{"formula": "glassy hafnium scandium aluminum oxynitride (Hf0.7Sc0.18Al0.12O0.74N0.74)", "xc": "r²SCAN+rVV10", "remark": "a learned potential made the glass", "phonon contribution to the entropy at 300 K [k_B per atom]": 2.36, "zero-point energy (ZPE) [meV per atom]": 70.2}
{"formula": "glassy hafnium aluminum oxynitride (Hf0.93Al0.07O0.786N0.786)", "xc": "r²SCAN+rVV10", "remark": "a learned potential made the glass", "phonon contribution to the entropy at 300 K [k_B per atom]": 2.47, "zero-point energy (ZPE) [meV per atom]": 68.8}